Calculated properties

Calculations on Ca<sub>2</sub>PtPd<sub>3</sub>Ga<sub>4</sub> (space group #115) with PBEsol+DMFT yield a largest screened d-shell local moment in the paramagnetic phase of 0.010 Bohr magnetons and a largest instantaneous d-electron local moment of 0.719 Bohr magnetons.

With PBEsol+DMFT, we obtain for Ba<sub>2</sub>PdNiSb<sub>2</sub> (space group #187) (+2.4% (0001) biaxial strain) a largest screened d-shell local moment in the paramagnetic phase of 0.780 Bohr magnetons and a largest instantaneous d-electron local moment of 1.020 Bohr magnetons.

Calculations on omega-phase titanium (-0.5% [0001] uniaxial strain) with PBEsol+DMFT yield a largest screened d-shell local moment in the paramagnetic phase of 0.160 Bohr magnetons, a largest instantaneous d-electron local moment of 1.695 Bohr magnetons and a quasiparticle mass enhancement of 1.214.

With PBEsol+DMFT, we obtain for Ta<sub>3</sub>Mn<sub>5</sub>Co<sub>3</sub>Zn (space group #156) a largest screened d-shell local moment in the paramagnetic phase of 0.721 Bohr magnetons, a largest instantaneous d-electron local moment of 2.121 Bohr magnetons and a quasiparticle mass enhancement of 1.534.